Within r2SCAN+rVV10, IrSiTe (Fdd2) is found to have a unit-cell volume of 925.0 Å³, a number of atoms in the cell of 48 and a volume per atom of 19.27 Å³. TlF (P4/nmm) was studied in r2SCAN+rVV10, where its unit-cell volume equals 81.36 Å³ and its number of formula units Z equals 2. Within PBEsol, ilmenite CdSnO3 (R-3) is found to have a unit-cell volume (hexagonal axes, Z = 6) of 391.8 Å³ and a volume per atom of 13.06 Å³. Within GFN1-xTB (tight binding), GaInN2 (R3m) is found to have a unit-cell volume (hexagonal axes) of 179.2 Å³ and a number of atoms in the cell of 12.